Computed values

Calculations on the (101̄1) facet of Sr₃Ag₂Al₇ (R3̄m, rhombohedral) (outermost layer half a plane of Sr, subsurface Al, Sr and Ag) with r2SCAN meta-GGA yield a perpendicular relaxation of the outermost strontium atoms away from the slab's central plane of -0.23 Å. Calculations on the (20-21) surface of La2CoSi3 (P6/mmm) (ending in CoSi3 over 4 La) with r2SCAN meta-GGA yield a perpendicular relaxation of the outermost silicon atoms away from the slab's central plane of -0.14 Å and a perpendicular relaxation of the outermost cobalt atoms away from the slab's central plane of -0.87 Å. With r2SCAN+U, we obtain for the (0 1 0) facet of Y₂V₂O₇ (P1̄, triclinic) (outermost layer O, subsurface O and YV) a perpendicular relaxation of the outermost oxygen atoms away from the slab's central plane of -0.07 Å. Calculations on the (0 1 1) facet of V₂SiO₅ (Fddd, orthorhombic) (outermost layer half a plane of V, subsurface O) with r2SCAN+U yield a perpendicular relaxation of the outermost vanadium atoms away from the slab's central plane of -0.62 Å. Calculations on the (1 0 1) facet of In₂GeTe (I4̄2d, tetragonal) (outermost layer half a plane of In, subsurface Te) with r2SCAN+rVV10 yield a perpendicular relaxation of the outermost indium atoms away from the slab's central plane of -1.14 Å. Calculations on the (001) surface of Ni(N2H5)2(SO4)2 (P-1) (ending in H over H and 2 O) with r2SCAN+U+rVV10 yield a perpendicular relaxation of the outermost hydrogen atoms away from the slab's central plane of -0.17 Å. With r2SCAN meta-GGA, we obtain for the (10-2) surface of α-CaAlF5 (C2/c) (ending in F over CaAlF3) a perpendicular relaxation of the outermost fluorine atoms away from the slab's central plane of -0.03 Å. Calculations on the (0 1 0) facet of MgSe₂ (Pnnm, orthorhombic) (outermost layer Se, subsurface Mg) with r2SCAN meta-GGA yield a perpendicular relaxation of the outermost selenium atoms away from the slab's central plane of 0.07 Å. Calculations on the (1 0 2̄) facet of HfTi₃O₈ (P1̄, triclinic) (outermost layer HfTiO₆, subsurface 2 Ti) with r2SCAN meta-GGA yield a perpendicular relaxation of the outermost titanium atoms away from the slab's central plane of -0.20 Å and a perpendicular relaxation of the outermost hafnium atoms away from the slab's central plane of -0.11 Å. Calculations on the (110) surface of DyMnB4 (Pbam) (ending in DyB over B) with r2SCAN meta-GGA yield a perpendicular relaxation of the outermost boron atoms away from the slab's central plane of -0.13 Å and a perpendicular relaxation of the outermost dysprosium atoms away from the slab's central plane of -0.03 Å. Calculations on the (0 0 1) facet of K₂Cu₃(SeO₃)₄ (P1̄, triclinic) (outermost layer Se, subsurface 2 O) with r2SCAN meta-GGA yield a perpendicular relaxation of the outermost selenium atoms away from the slab's central plane of -0.02 Å. With r2SCAN+rVV10, we obtain for the (103) surface of SrSn4Te5 (Immm) (ending in SnTe over SnTe and SrTe) a perpendicular relaxation of the outermost tin atoms away from the slab's central plane of -0.25 Å and a perpendicular relaxation of the outermost tellurium atoms away from the slab's central plane of -0.07 Å. Calculations on the (1 0 1) facet of YPdSn (Pnma, orthorhombic) (outermost layer Y, subsurface YPdSn) with r2SCAN meta-GGA yield a perpendicular relaxation of the outermost yttrium atoms away from the slab's central plane of -0.20 Å. With r2SCAN+rVV10, we obtain for the (1 0 0) facet of Cs₃AlTe₃ (P2₁/c, monoclinic) (outermost layer Cs, subsurface CsTe) a perpendicular relaxation of the outermost cesium atoms away from the slab's central plane of 0.14 Å. Calculations on the (100) surface of NiFeO(PO4) (Pnma) (ending in O over FeO2P) with r2SCAN+U yield a perpendicular relaxation of the outermost oxygen atoms away from the slab's central plane of 0.20 Å. With r2SCAN meta-GGA, we obtain for the (111) surface of Ca13Rh2 (P-1) (ending in Ca over Ca, Ca, Ca, Ca, Ca and Rh) a perpendicular relaxation of the outermost calcium atoms away from the slab's central plane of -0.13 Å.